Computed values

Q: What does r2SCAN+rVV10 give for Rb2ZnGeS4 in Fddd?
A: The average Rb Bader charge is 0.84 e, the average Zn Bader charge is 0.93 e, the average Ge Bader charge is 1.40 e and the average S Bader charge is -1.00 e.

Task: estimate the r2SCAN with HSE06 band edges result for the Te vacancy in Sr2MgTeO6 in C2/m (growth conditions giving the lowest defect formation energy).
Answer: ΔEf(q = +4) with the Fermi energy at the VBM 2.11 eV, ΔEf(q = +3) with the Fermi energy at the VBM 2.33 eV, ΔEf(q = +2) with the Fermi energy at the VBM 3.38 eV, ΔEf(q = +1) with the Fermi energy at the VBM 5.68 eV, ΔEf(q = -1) with the Fermi energy at the VBM 9.98 eV and ΔEf(q = -2) with the Fermi energy at the VBM 12.40 eV

Task: estimate the GGA-PBEsol result for Ti4CN3 in Cmmm (uniaxial [010] strain of -1.6%).
Answer: atomic volume 9.4 Å3/atom

Q: What does r²SCAN give for Heusler DyAu2In?
A: The CIELAB lightness L* is 90, the color coordinate a* is -4, the CIELAB b* is 18 and the metric chroma C*ab is 19.

Q: What does HSE06+D3 give for Be2TeSe in I-42d?
A: The atomic volume is 18.7 Å3/atom.

Q: What does GGA-PBEsol give for Pd8Te in I4/mmm?
A: The K0 is 187 GPa.

Task: estimate the r²SCAN result for Ba7Pd(BO3)6 in R-3 (at 600 K).
Answer: heat-carrier mean free path (median) 8.7 nm, thermal-conductivity-weighted median phonon group velocity 2.0 km/s and median relaxation time of heat-carrying phonons 4.1 ps

Q: What does GGA-PBEsol give for Ir4Sb4Se3S in R3?
A: The formation energy per atom is -0.48 eV atom⁻¹.

Task: estimate the r²SCAN result for Sc4Cu2AgZn in R-3m.
Answer: stiffness matrix element C11 153 GPa, stiffness matrix element C12 63.2 GPa, stiffness matrix element C13 54.7 GPa, stiffness matrix element C33 159 GPa, stiffness matrix element C44 37.2 GPa and stiffness matrix element C14 -13.3 GPa

Q: What does r²SCAN give for ScGeSi in Cmcm (remark: metallic, and in good metals electrons carry most of the heat)?
A: The Pugh's ratio B/G is 1.33, the longitudinal elastic wave velocity (vl) is 6.28 km/s, the shear wave velocity is 3.85 km/s, the average elastic wave velocity vm is 4.25 km/s, the TD is 486 K and the minimum lattice contribution to the thermal conductivity is 1.1 W/(m K).

Q: What does GGA-PBEsol give for AlSiCN in P3m1?
A: The formation energy per atom is -0.84 eV atom⁻¹.

Task: estimate the r²SCAN result for Er3CuSiS7 in P63 (remark: 4f levels left out).
Answer: energy above the convex hull 0.0 meV per atom and ρ_calc 5.77 g/cm3
Experimentally, Er3CuSiS7 (P63) has a density of 5.785 g/cm³ (hexagonal, calculated from X-ray cell).